DFT results

Pt$_{12}$PdNi$_3$ [P4/mmm]; r2SCAN meta-GGA; absolute local spin moment on Ni including SOC 1.06 Bohr magnetons
hexagonal CdLiBO$_3$, conduction electrons; r2SCAN + SOC; absolute Seebeck coefficient S(T = 600 K) at doping level N = 1e+18 cm⁻³ -492 uV/K; absolute Seebeck coefficient S(T = 600 K) at doping level N = 1e+19 cm⁻³ -297 uV/K; absolute Seebeck coefficient S(T = 600 K) at doping level N = 1e+20 cm⁻³ -123 uV/K
GaScCO [R$\bar{3}$m]; MACE-MPA-0 (machine-learned potential); frequency of the lowest Γ-point optical mode (negative values denote imaginary frequencies) 93.20 cm^-1
In$_2$Ba$_4$Te$_2$Se$_5$ [P4/mbm], Mg-for-In substitution; r2SCAN+rVV10 with HSE06 band edges (remark: further charges may be stable); acceptor level (0/1-) above E$_v$ 0.41 eV; acceptor level (0/1-) below E$_c$ 2.26 eV
Y$_2$CeTl$_3$S$_6$ [C2/m]; r2SCAN+rVV10; conduction-band effective mass 3.10 m0
Pb$_2$IO$_7$P [P2$_1$/c]; r2SCAN meta-GGA; formation enthalpy -1.47 eV atom⁻¹
PtMoSe$_3$Te [Cm], at 1.5 GPa; r2SCAN+rVV10; a 13.39 Å; lattice constant b 3.573 Å; lattice constant c 6.124 Å; crystal density 8.343 g/cm³; mean distance to the closest neighbouring atom 2.516 Å; mean bond length between the Mo site and its 8 nearest neighbours 2.706 Å
Ni$_7$Ca$_2$ [R$\bar{3}$m], (01$\bar{1}$2) slab, terminated by CaNi$_2$ over 2 Ni and, on the other side, terminated by Ni over 2 Ni; r2SCAN meta-GGA; mean specific surface energy 1.62 J/m2; azimuthally averaged mean surface stress (tensile > 0) 1.7 N/m
Al$_3$Ba [P6$_3$/mmc]; r2SCAN meta-GGA; crystal density 3.30 g/cm³; decomposition energy (negative if stable) 84 meV atom⁻¹; cohesive energy (E$_{coh}$) 3.41 eV atom⁻¹; electronic density of states at the Fermi level N(E$_F$) 0.82 per eV per atom
Ca2SbF [Cmce], (001) surface, ending in half a plane of Ca over F, from the bulk band edges; HSE06 hybrid DFT; E$_{vac}$ − E$_{CBM}$ 0.36 eV
LaCsP$_4$O$_{12}$ [P2$_1$]; HSE06 hybrid DFT; computed band gap E$_g$ 7.18 eV
ZrSc$_2$O [Cmmm]; r2SCAN meta-GGA; reflectivity for light of wavelength 450 nm 47 %; reflectivity for light of wavelength 550 nm 49 %; reflectivity for light of wavelength 633 nm 50 %; reflectivity for light of wavelength 650 nm 51 %